* GaLaOS2 (space group Pbcm), V_La defect: DD-RSH-CAM (-1/-3) thermodynamic transition level above the valence band edge 1.40 eV, (-1/-3) thermodynamic transition level below the conduction band edge 2.02 eV
* Pmc21 ScAlN2(010) [wurtzite (10-10)] on Fddd SrN6(011): r2SCAN+rVV10 work of interfacial separation 0.851 J m⁻², shortest interatomic distance across the interface 2.35 angstrom, interface dipole barrier -1.03 eV
* AlAu2Hf (space group Fm-3m): optB86b-vdW formation energy per atom -0.5 eV per atom
* AlCl4Hg2Tl (space group Cm): DFT-HSE06 calculated direct band gap 1.717 eV, mh* (harmonic average over directions) 0.191 mₑ